First-principles data

A B atom occupying a Se lattice site (B_Se) in 2H-Se2W was studied in HSE06, where its spectral width of the emission at T = 300 K (e⁻ capture, initial q = 0) equals 0.18 eV.